DFT results

1. IrSn (Pm-3m): RPA@r2SCAN energy relative to the Cmcm phase 321.4 meV per atom